First-principles data

With PBE, we obtain for trigonal MnCdPI [P3m1, no. 156] (remark: another spin order may be lower) a magnetic moment of 3.96 μB per formula unit.
With r2SCAN, we obtain for cubic LiLuZrPt [F-43m, no. 216] a net magnetic moment of 0.00 μB per formula unit.
Calculations on Hf2Nb5Co [P4/mmm] with r2SCAN yield a magnetic moment of 0.57 μB/formula unit.
With HSE06, we obtain for Mg2Er [I41/amd] (remark: another spin order may be lower) a magnetic moment of 3.39 μB per formula unit.